Simulation summary

RbCuS4 [P212121]
functional: r2SCAN
n(Rb 4p) per atom summed over filled states: 6.0
normalized first moment of the occupied Rb 4p projected density of states about the VBM: -11.03 eV
n(Cu 3d) per atom summed over filled states: 9.7
normalized first moment of the occupied Cu 3d projected density of states about the VBM: -1.86 eV
n(S 3p) per atom summed over filled states: 4.4
normalized first moment of the occupied S 3p projected density of states about the VBM: -3.76 eV